Simulation summary

[r²SCAN] VMnSi4 (C2/m, no. 12): Bader partial charge averaged over V sites = 0.83 e, Bader partial charge averaged over Mn sites = 0.06 e, Bader partial charge averaged over Si sites = -0.22 e